Computed values

According to derived from DFT (r2SCAN), ordered AgBTe1.5S0.5 [C2, No. 5] has a band gap of the r2SCAN starting point for G0W0 of 1.22 eV. According to r²SCAN, TiAgAl2 [P4/mmm, No. 123] has an aluminum electric field gradient (Vzz) of -0.11 ×10²¹ V/m², an Al quadrupolar asymmetry parameter ηQ of 0.00, a magnitude of the Al quadrupole coupling constant of 0.390 MHz and a highest Al NQR frequency of 0.117 MHz. According to PET-OMAD-S (machine-learned potential), Au5AgZn [P4/mmm, No. 123] has a bulk modulus K of 136 GPa. According to r2SCAN+rVV10, CaAgBi [P63/mmc, No. 194] has a percentage lattice strain Δa/a at 1% volume dilatation of 0.16 and a per cent change in c-axis length for a unit-cell volume change of 1 per cent of 0.68. According to r2SCAN+U, MgVBO4 [Cmcm, No. 63] has a volume of 8.9 Å³/atom. At the GGA-PBEsol level, BaSn6 [Cmcm, No. 63] shows an enthalpy of formation of -0.24 eV/atom. At the r2SCAN + spin-orbit coupling level, Fe7Co [Immm, No. 71] shows a spin magnetization of 2.54 T. According to r²SCAN, Sc4Mg5Zr [P4/mmm, No. 123] has an unscreened plasma energy of the conduction electrons of 2.90 eV, a minimum principal-axis bare plasma energy ħω_p,min of 2.16 eV, a lowest plasmon excitation energy of 12.26 eV, a plasmonic quality factor −ε1/ε2 at 633 nm of 0.13, a percentage of solar radiation absorbed by an opaque slab of 42 % and a T_lum (film thickness 10 nm) of 24 %. At the r²SCAN level, La2Mg4RhIr [Amm2] shows a plasma frequency ωp of 3.12 eV, an rms Fermi velocity ⟨v_F²⟩^(1/2) of 3.61 ×10⁵ m/s, a λ × ρ0 of 20.1 ×10⁻¹⁶ Ω m², a smallest intraband plasma frequency of 2.14 eV, a maximum plasma frequency of 3.79 eV and a best-axis ρλ of 13.9 ×10⁻¹⁶ Ω m². According to r²SCAN, PdPtCu3 [C2/m, No. 12] has an electronic density of states at the Fermi level N(EF) of 0.41 per eV per atom. At the r²SCAN level, Ba3Hf2TiO9 [P-3m1, No. 164] (at 600 K) shows a phonon frequency below which 50% of the heat is carried for a grain size of 100 nm of 98 cm^-1 and a phonon frequency below which 90% of the heat is carried for a grain size of 100 nm of 291 cm^-1. According to r²SCAN, Cs4NaU3O12 [Im-3m, No. 229] has an electronic density of states at the Fermi level N(EF) of 0.48 per eV per atom. At the r²SCAN level, Nb2AuSn [P4/mmm, No. 123] shows an unscreened plasma energy of the conduction electrons of 4.58 eV, a minimum principal-axis bare plasma energy ħω_p,min of 3.58 eV, a lowest plasmon excitation energy of 15.97 eV, a plasmonic quality factor −ε1/ε2 at 633 nm of 0.06, a percentage of solar radiation absorbed by an opaque slab of 43 % and a T_lum (film thickness 10 nm) of 28 %. According to r²SCAN, the Ru2HfSi(111) surface [Fm-3m, No. 225] (top layer a half layer of Ru, then Si, from the bulk band edges) has an E_vac − E_CBM of 3.98 eV. At the r²SCAN level, ScRuPtIn [F-43m, No. 216] shows a calculated band-gap energy (incl. SOC) of 0.00 eV. At the r²SCAN level, Y4MgAl12 [Im-3m] shows a volume of 19.9 Å³/atom. According to r²SCAN, YbAgSi [P-62m, No. 189] has a silicon 3p occupation number per atom of 3.1 and a Si 3p-band center vs. EF (occupied states) of -2.21 eV. At the r²SCAN level, the Mg4P6ON12(211) surface [I-43m, No. 217] (remark: may be polar) shows a surface formation energy of 2.25 J m⁻². According to r²SCAN, Ir3InB [Pm-3m, No. 221] has an imaginary part of the interband dielectric function at 3 eV of 15 and an imaginary part of the interband dielectric function at 5 eV of 8.7. At the HSE level, Zr2Si [I4/mcm, No. 140] (+0.8% biaxial strain in the (001) plane) shows a minimum optical phonon frequency ω_min at the Γ point (imaginary modes negative) of 149.7 cm^-1. At the HSE06 + spin-orbit coupling level, In0.5Al0.375Ga0.125As/In0.375Al0.5625Ga0.0625As0.9375P0.0625 on InP(001) shows a band offset CBM(In0.375Al0.5625Ga0.0625As0.9375P0.0625) − CBM(In0.5Al0.375Ga0.125As) of 0.267 eV, a band offset VBM(In0.5Al0.375Ga0.125As) − VBM(In0.375Al0.5625Ga0.0625As0.9375P0.0625) of 0.055 eV, a calculated band gap Eg of In0.5Al0.375Ga0.125As of 1.194 eV and a calculated band gap Eg of In0.375Al0.5625Ga0.0625As0.9375P0.0625 of 1.516 eV. At the r²SCAN level, PrPd2As2 [I4/mmm, No. 139] shows a resistivity ρa at T = 300 K of 41 micro-ohm cm and a resistivity ρc at T = 300 K of 24 micro-ohm cm. At the HSE level, RaSrSTe [Cm] shows an enthalpy of formation of -2.01 eV/atom. At the r²SCAN level, Ir-193 Moessbauer spectrometry of SmIr2Si2 [I4/mmm, No. 139] shows an Ir isomer shift δ (vs. Ir metal) of -0.10 mm/s. According to r²SCAN, La3NiPt2Sn3 [P-62m, No. 189] has a calculated band-gap energy (incl. SOC) of 0.00 eV. According to r²SCAN, La2MgPt3Sn4 [P-4m2] has an imaginary part of the interband dielectric function at 0.5 eV of 41, an imaginary part of the interband dielectric function at 0.75 eV of 28, an imaginary part of the interband dielectric function at 1 eV of 18, an imaginary part of the interband dielectric function at 1.25 eV of 14, an imaginary part of the interband dielectric function at 1.5 eV of 16 and an imaginary part of the interband dielectric function at 2 eV of 16. According to PBEsol+DMFT, Sn3VS2Se6 [P3m1] has a maximum PM-phase persistent d-shell moment of 1.409 Bohr magnetons, a maximum equal-time d-shell moment of 2.119 Bohr magnetons and a quasiparticle mass enhancement of 2.431. As measured, Lu (P63/mmc) has a = 3.5, c = 5.5 Å (hcp). At the HSE06+D3 level, hexagonal close-packed Lu shows a unit cell dimension a of 3.455 Å and a c-axis lattice parameter of 5.553 Å. According to r²SCAN, ekanite (Ca2ThSi8O20) has a maximum phonon frequency of 1298 cm^-1, a highest LO phonon frequency at Γ of 1298 cm^-1, an average phonon frequency ⟨ω⟩ of 500 cm^-1, a first-moment Debye temperature of 959 K, a widest gap in the phonon density of states of 183 cm^-1 and an E_ZPE of 93.0 meV atom⁻¹. At the SG4 level, Mg4IrCuIn2 [P-6m2, No. 187] shows a volume of 19.1 Å³/atom. According to r²SCAN, the neutral point defect v_Al in Mn3CoAl4 [P4/mmm, No. 123] (site 2h at 0.5 0.5 0.39, Al-rich) (remark: ends as Co on Al's site beside a vacancy of Co) has a formation energy before relaxation of 3.19 eV and a change in total magnetic moment of 4.9 Bohr magnetons. According to r²SCAN, LaMg11Rh [C2/m, No. 12] has a plasma frequency ωp of 3.70 eV, an rms Fermi velocity ⟨v_F²⟩^(1/2) of 4.79 ×10⁵ m/s, a λ × ρ0 of 18.8 ×10⁻¹⁶ Ω m², a smallest intraband plasma frequency of 3.42 eV, a maximum plasma frequency of 4.04 eV and a best-axis ρλ of 16.6 ×10⁻¹⁶ Ω m².